Simulation summary

Ti2Nb2CN3 (P4/mmm), neutral niobium antisite on the titanium site (next to 6 N), pure-element reservoirs, 32-atom supercell; optB88-vdW (remark: doubtful: it includes the strain energy of another functional's geometry); E_f: 1.65 eV
Ti5AlGe3 (P63/mcm); r2SCAN; cell volume per atom: 15.7 A^3/atom
BiMo2F11 (Ibam); r²SCAN+U; unsigned on-site spin magnetic moment (Mo, w/ SOC): 1.14 Bohr magnetons
diamond cubic Si, complex of a carbon substitutional and iron at an interstitial site; HSE06; net spin moment at charge +1: 3 Bohr magnetons; net spin moment at charge 0: 2 Bohr magnetons